r²SCAN run on vanadium silicide VSi (P213) finished: states at the Fermi level = 0.42 per eV per atom
r²SCAN run on YScPt4In2 intermetallic (P-6m2) finished: states at the Fermi level = 0.56 per eV per atom
r²SCAN run on LaIrPO (P4/nmm) finished: states at the Fermi level = 0.26 per eV per atom
r²SCAN run on tantalum iron phosphide TaFeP2 (Pnma) finished: states at the Fermi level = 0.41 per eV per atom
r²SCAN run on Sc6ON5 (C2/m) finished: states at the Fermi level = 0.13 per eV per atom
r²SCAN run on Zr4CuAl intermetallic (P4/mcc) finished: states at the Fermi level = 1.26 per eV per atom
r²SCAN run on copper titanium niobium sulfide Cu6TiNbS8 (P-4m2) finished: states at the Fermi level = 0.62 per eV per atom
r²SCAN run on CaLaGa2 intermetallic (Fm-3m) finished: states at the Fermi level = 0.65 per eV per atom
r²SCAN run on strontium copper gallium sulfide SrCu2GaS4 (I-42m) finished: states at the Fermi level = 0.31 per eV per atom
r²SCAN run on titanium palladium nitride Ti4Pd2N (Fd-3m) finished: states at the Fermi level = 0.89 per eV per atom
r²SCAN run on zirconium nickel selenide Zr6NiSe2 (P-62m) finished: states at the Fermi level = 0.49 per eV per atom
r²SCAN run on scandium iridium indium silicide Sc3IrIn3Si2 (P-62m) finished: states at the Fermi level = 0.27 per eV per atom
r²SCAN run on TaRh2Pt intermetallic (P4/mmm) finished: states at the Fermi level = 0.68 per eV per atom
r²SCAN run on Ni9Sn2Ge (P4/mmm) finished: states at the Fermi level = 0.46 per eV per atom
r²SCAN run on Mg8IrAu2 intermetallic (C2/m) finished: states at the Fermi level = 0.35 per eV per atom
r²SCAN run on Sc5Ni2In4 intermetallic (Pbam) finished: states at the Fermi level = 0.48 per eV per atom
r²SCAN run on MgCuAuGa (F-43m) finished: states at the Fermi level = 0.20 per eV per atom
r²SCAN run on Mg14CrSn intermetallic (Amm2) finished: states at the Fermi level = 0.39 per eV per atom
r²SCAN run on silver nickel tin sulfide AgNiSnS4 (Imma) finished: states at the Fermi level = 0.26 per eV per atom
r²SCAN run on tungsten arsenide W3As4 (C2/m) finished: states at the Fermi level = 0.45 per eV per atom
r²SCAN run on magnesium gold germanide Mg5Au2Ge (Pbam) finished: states at the Fermi level = 0.28 per eV per atom
r²SCAN+rVV10 run on hafnium telluride Hf3Te2 (I4/mmm) finished: states at the Fermi level = 0.38 per eV per atom
r²SCAN run on TaNbMo6 intermetallic (P4/mmm) finished: states at the Fermi level = 0.53 per eV per atom
r²SCAN run on Ta2VRu5 (Pbam) finished: states at the Fermi level = 0.35 per eV per atom